Calculated properties

formula  space group  case  measured  functional  remark  result
Hf₂Mo  I4/mmm, tetragonal  -  -  DFT (r2SCAN)  -  interband part of Im ε(ω) at a photon energy of 3 eV 19; interband part of Im ε(ω) at a photon energy of 5 eV 11
MoCrP₂  P6₃/mmc, hexagonal  -  -  DFT (r2SCAN)  -  mean atoms-in-molecules (AIM) charge on Mo 0.89 e; mean atoms-in-molecules (AIM) charge on Cr 1.01 e; mean atoms-in-molecules (AIM) charge on P -0.95 e
GeBiTe₃  R3̄, rhombohedral  -  -  DD-r2SCANH  -  computed energy band gap 0.91 eV
GaAlAsP  R3m, rhombohedral  hole-type charge carriers  -  r2SCAN + SOC  -  maximum power factor per unit relaxation time (PF/τ) at 300 K 12 ×10¹⁰ W/(m K² s); maximum power factor per unit relaxation time (PF/τ) at 600 K 39 ×10¹⁰ W/(m K² s); maximum power factor per unit relaxation time (PF/τ) at 900 K 72 ×10¹⁰ W/(m K² s)
BaSrZnS₃  Pnma, orthorhombic  -  -  r2SCAN+rVV10  -  C44 26.6 GPa; C55 34.6 GPa; C66 31.0 GPa
RuO(PO₄)  C2/c, monoclinic  -  -  DFT (r2SCAN)  -  B/G 1.31; longitudinal wave speed c_L 6.43 km/s; shear sound velocity 3.95 km/s; average elastic wave velocity v_m 4.36 km/s; Debye temperature 573 K; theoretical minimum κ_L 1.6 W/(m·K)
hexagonal dysprosium oxide  -  -  Dy2O3 (Ia-3): density 8.1 g/cm³ (X-ray density)  DFT (r2SCAN)  -  mass per unit volume 9.21 g/cc; energy relative to competing phases 44 meV per atom
Cd₄SSe₂Te  P4̄m2, tetragonal  -  -  DFT (PBEsol)  without LO-TO splitting  highest phonon wavenumber at q = 0 (without LO–TO splitting) 250 cm⁻¹
BaCdSn2O6  R32  -  -  DFT (PBEsol)  -  formation energy -1.86 eV per atom
MgNi₂O₃  Immm, orthorhombic  at 300 kelvin  -  r2SCAN+U  -  phonon frequency at 50% of cumulative κ_lat (grain size 100 nm) 147 cm⁻¹; phonon frequency at 90% of cumulative κ_lat (grain size 100 nm) 345 cm⁻¹
ScMg₂Pd₅  I4/mmm, tetragonal  -  -  DFT (r2SCAN)  -  EFG V_zz (Sc) -0.91 ×10²¹ V/m²; electric field gradient asymmetry η at the scandium nucleus 0.00; magnitude of e²qQ/h at the Sc site 4.86 MHz; Sc NQR frequency ν_NQR (highest line) 1.04 MHz; EFG V_zz (Mg) -0.48 ×10²¹ V/m²; electric field gradient asymmetry η at the magnesium nucleus 0.00
InZr₃Bi₅  P6/mmm, hexagonal  -  -  DFT (r2SCAN)  -  cell volume per atom 32.1 Å3/atom
Rb3K3PbBr8  R-3m  -  -  r2SCAN+rVV10  -  m_e* (DOS) 1.0 m₀; effective density of states in the conduction band at 300 K 2.6e+19 per cm³; energy distance from the lowest conduction band to the next 0.42 eV; effective mass of a hole (m*_h) 5.0 m₀; valence band DOS mass 10 m₀; effective valence band density of states (300 K) 8e+20 per cm³
CaZnAsBr  R3̄m, rhombohedral  -  -  hybrid DFT (HSE06)  -  computed minimum direct band gap 1.71 eV; computed energy gap including spin-orbit interaction 1.63 eV
LiBiIn₂O₆  R3, rhombohedral  -  -  DFT (r2SCAN)  -  shortest Li–O bond length 2.06 Å; shortest Bi–O bond length 2.08 Å; shortest In–O bond length 2.12 Å
SrHfTeO6  P-31c  holes  -  HSE06 + SOC  -  S (900 K, doping 1e+18 cm⁻³) 837 μV K⁻¹; S (900 K, doping 1e+19 cm⁻³) 639 μV K⁻¹; S (900 K, doping 1e+20 cm⁻³) 441 μV K⁻¹; S (900 K, doping 1e+21 cm⁻³) 244 μV K⁻¹
Ca2SnGe  P21/m  -  -  DFT (r2SCAN)  -  N(E_F) including spin-orbit coupling 0.38 per eV per atom
orthorhombic yttrium tungstate (010) surface  -  2 O termination above 2 O, W and 2 W  -  DFT (r2SCAN)  -  surface formation energy 0.64 J m⁻²
CsNa(NH₂)₂  P3₂21, trigonal  -  -  r2SCAN shifted to the HSE06 gap  -  ordinary-ray index of refraction at a wavelength of 589 nm 1.64; refractive index at 589 nm for light polarized along c 1.69
Ca2MnPt3Ge4  P-4m2  -  -  DFT (r2SCAN)  -  K_0 106 GPa
HgBeSe₂  Pna2₁, orthorhombic  -  -  DFT (r2SCAN)  -  vibrational free energy at 50 K 36 meV per atom; vibrational free energy at 100 K 31 meV per atom; vibrational free energy at 200 K 9 meV per atom; vibrational free energy at 298 K -23 meV per atom; vibrational free energy at 600 K -162 meV per atom; vibrational free energy at 1000 K -405 meV per atom
HfSi₅C₄Ge₂  P3m1, trigonal  -  -  PET-MAD-S 1.6 (machine-learned potential)  -  wavenumber of the lowest-lying optical phonon at the Brillouin zone centre (negative if imaginary) 24.78 cm⁻¹
Mo₃S₅Se  R3, rhombohedral  -  -  hybrid DFT (HSE06)  -  computed lowest direct band-gap energy E_dir 1.153 eV
Y2Ru3PtSi4  P-4m2  -  -  DFT (r2SCAN)  -  elastic shear modulus 96.0 GPa; Young's modulus E 241 GPa; Poisson ratio 0.26; mass per unit volume 7.91 g/cc; bulk modulus (K) 165 GPa; universal anisotropy factor A_U 0.15